{"formula": "Bi2CuInSe5", "sg": "#36", "xc": "r²SCAN shifted to the HSE06 gap + spin-orbit coupling", "refractive index in the long-wavelength limit": 3.96, "optical permittivity ε_opt": 15.7, "refractive index at a wavelength of 589 nm": 4.40, "long-wavelength birefringence": 0.242, "Δn(589 nm)": 0.740, "threshold energy for direct absorption of 1 per micrometer [eV]": 0.99}
{"formula": "CsDySb2Te5", "sg": "#62", "case": "temperature: 300", "xc": "r²SCAN+rVV10", "highest principal lattice thermal conductivity (LTC) at 300 K from an r2SCAN phonon BTE calculation [W/m·K]": 0.93, "average lattice thermal conductivity κL at 300 K without isotope scattering (Boltzmann transport equation, r2SCAN) [W/m·K]": 0.59, "four-phonon scattering fraction for heat-carrying modes at 300 K from the Boltzmann transport equation with r2SCAN [%]": 12.0, "Λ50 at 300 K (phonon BTE, r2SCAN) [nm]": 12.6, "a-axis lattice thermal conductivity at 300 K (r2SCAN, phonon BTE) [W/m·K]": 0.42, "lattice thermal conductivity along the b axis at 300 K (BTE, r2SCAN) [W/m·K]": 0.93}
{"formula": "HgMoO4", "sg": "C2/c", "case": "+0.8% uniaxial strain along [100]", "xc": "PBEsol", "lowest q = 0 optical phonon frequency ν_opt (minus sign if imaginary) [cm^-1]": 61.15, "orientationally averaged electronic relative permittivity εr,∞": 5.557, "n_avg (long-wavelength limit, mean over directions)": 2.357}
{"formula": "Cu3Au-type TiPt3", "case": "+1% strain applied along the [111] axis", "xc": "r2SCAN", "lowest q = 0 optical phonon frequency ν_opt (minus sign if imaginary) [cm^-1]": 94.41}
{"formula": "Y8NSe4S3", "sg": "#166", "xc": "r2SCAN", "unscreened Drude plasma energy [eV]": 2.85, "lowest unscreened intraband plasma energy over electric-field directions [eV]": 2.27, "energy of the lowest plasmon mode [eV]": 17.19, "quasi-static Q_LSPR (−ε1/ε2) at 633 nm": 0.66, "fraction of incident sunlight absorbed by an opaque specimen [%]": 46, "daylight transmission at 10 nm thickness [%]": 58}
{"formula": "Ba3SrO8", "sg": "#44", "xc": "r2SCAN", "transverse acoustic velocity vT in polycrystalline form [km s⁻¹]": 1.774, "Debye temperature (elastic) [K]": 218.9}
{"formula": "Cs8CrO5(N3)3F", "sg": "#1", "case": "(010) face, non-spin-polarized", "xc": "r²SCAN+rVV10", "remark": "perhaps lowered by a distortion", "E_surf [J/m2]": 0.29}
{"formula": "MoRh6Pd", "sg": "#123", "xc": "r2SCAN", "average Mo Bader charge [e]": 1.09, "average Rh Bader charge [e]": -0.16, "average Pd Bader charge [e]": -0.10}
{"formula": "Sr5Pa3O12", "sg": "#189", "xc": "r2SCAN", "shear modulus of elasticity [GPa]": 52.6, "elastic modulus [GPa]": 134, "ν": 0.27, "density [g/cc]": 6.77, "bulk modulus [GPa]": 94.4, "universal anisotropy factor AU": 0.36}
{"formula": "CrSbSe3", "sg": "#11", "case": "Sb-121 Moessbauer spectrometry", "xc": "r²SCAN+rVV10", "Sb isomer shift relative to InSb [mm/s]": -5.76, "signed quadrupole coupling constant (QCC) of Sb [mm/s]": 5.28, "Vzz(Sb) [×10²¹ V/m²]": -12.1, "EFG asymmetry parameter η at the Sb site": 0.27}
{"formula": "NpHBr6", "sg": "#12", "xc": "r²SCAN+rVV10", "convex hull distance ΔE_hull [meV per atom]": 39, "cohesive energy Ec [eV/atom]": 3.04, "density [g/cc]": 4.82, "formation enthalpy with spin-orbit coupling [eV/atom]": -1.040}
{"formula": "NbNiIn", "sg": "#216", "xc": "r2SCAN", "remark": "without LO-TO splitting", "maximum zone-center phonon frequency (no LO-TO splitting) [cm^-1]": 244}
{"formula": "BiSnSe3", "sg": "P21/m", "xc": "r²SCAN+rVV10", "avg. Im ε_inter for λ from 800 to 2500 nm": 5.6}
{"formula": "CrV2Te4", "sg": "C2/m", "xc": "r2SCAN", "maximum ρλ over the transport axes [×10⁻¹⁶ Ω m²]": 70.8, "transport spin polarisation [%]": 99}
{"formula": "CdInSbSe", "sg": "#160", "case": "positive charge carriers (holes)", "xc": "HSE06 + spin-orbit coupling", "S (900 K, doping 1e+18 cm⁻³) [μV K⁻¹]": -21, "S (900 K, doping 1e+19 cm⁻³) [μV K⁻¹]": 208, "S (900 K, doping 1e+20 cm⁻³) [μV K⁻¹]": 146}
{"formula": "Sr2NiGa3Ge4", "sg": "#115", "xc": "r2SCAN", "nickel 3d occupation number per atom": 9.0, "Ni 3d-band center vs. EF (occupied states) [eV]": -1.46, "gallium 4s occupation number per atom": 1.1, "Ga 4s-band center vs. EF (occupied states) [eV]": -7.23, "gallium 4p occupation number per atom": 2.2, "Ga 4p-band center vs. EF (occupied states) [eV]": -4.45}
{"formula": "rock-salt CaS", "sg": "Fm-3m", "case": "F on S's site, in the growth that favours it most", "xc": "r²SCAN with HSE06 band edges", "formation energy (charge +1, Fermi level at VBM) [eV]": -2.12, "formation energy (charge 0, Fermi level at VBM) [eV]": 1.25}
{"formula": "P4/nmm BaZrN2(001) on P-3m1 TiS2(0001)", "xc": "r²SCAN+rVV10 with HSE06 band edges", "valence-band edge of BaZrN2 above that of TiS2 [eV]": -0.178, "conduction-band edge of BaZrN2 above that of TiS2 [eV]": 1.19}
{"formula": "P-4m2 AlInP2(112) [zincblende (110)] on P-4m2 Si3Ge(112) [diamond structure (110)]", "xc": "r²SCAN+rVV10", "work of interfacial separation [J/m2]": 2.56, "minimum atom–atom distance between film and substrate [Å]": 2.27, "interfacial dipole energy [eV]": -0.329}
{"formula": "NaPb2CeTe4", "sg": "P2/m", "xc": "r²SCAN+rVV10", "minimum Ce–Te interatomic distance [Å]": 3.17, "minimum Na–Te interatomic distance [Å]": 3.19, "minimum Pb–Te interatomic distance [Å]": 3.24}
{"formula": "Nb2C", "sg": "#164", "case": "+2.4% isotropic strain within the (10-10) plane", "xc": "HISS", "lowest q = 0 optical phonon frequency ν_opt (minus sign if imaginary) [cm^-1]": 149.0}
{"formula": "Mg2Cu2SbAs", "sg": "#6", "xc": "r2SCAN", "plasma frequency [eV]": 1.23, "√⟨v_F²⟩ [×10⁵ m/s]": 3.80, "interconnect figure of merit ρλ [×10⁻¹⁶ Ω m²]": 132, "smallest principal plasma frequency [eV]": 1.16, "maximum Drude plasma frequency [eV]": 1.27, "product of bulk resistivity and mean free path (ρ0λ) along the optimal axis [×10⁻¹⁶ Ω m²]": 124}
{"formula": "NaCoNp2O8", "sg": "#65", "xc": "r2SCAN", "hole effective mass along the a axis [m₀]": 12, "hole effective mass along the c axis [m₀]": 16}
{"formula": "Cr6O", "sg": "#162", "xc": "GAM", "remark": "without LO-TO splitting", "maximum zone-center phonon frequency (no LO-TO splitting) [cm^-1]": 548}